First-principles data

Within r2SCAN, Zn2Ir2NiCoTa2 (space group P-4m2) is found to have a volume of 14.1 Å3/atom. RuHfP (space group Pnma) was studied in Eliashberg theory (on r²SCAN's linear response, with PBEsol's spin-orbit correction), where its γ (r2SCAN, with SOC correction if any) equals 8.50 mJ/(mol K²), its anisotropic Migdal–Eliashberg critical temperature T_c (r²SCAN, SOC-corrected where applicable) equals 11.6 K, its spread of the SC gap Δ(k) over the FS (r2SCAN, incl. any SOC correction) equals 21 % and its clean-limit λ_L (r2SCAN, SOC-corrected where applicable) equals 101 nm. Within r²SCAN+rVV10 with HSE06 band edges, PtP2(100) (Pa-3) with a Cu2GeTe3(010) (Imm2) overlayer (remark: this method failed a lab check: a barrier's change between two metals on one substrate) is found to have a Φ_Bn of 0.98 eV and a Φ_Bp of 0.78 eV. Within r2SCAN, ZrCoZn (space group Cmcm) is found to have a lowest q = 0 optical phonon frequency ν_opt (minus sign if imaginary) of 133.9 cm-1.